Simulation summary

crystal & functional & remark & work of separation [J m-2] & work of adhesion W_ad (at most 2γ_metal) [J m-2] & Young–Dupré contact angle [degrees] \\
\hline
In(101)/Y2Si2O7(111) (thortveitite structure) interface & r²SCAN+rVV10 & this method failed a lab check: a work of adhesion's change between two substrates & 0.510 & 0.505 & 91.3 \\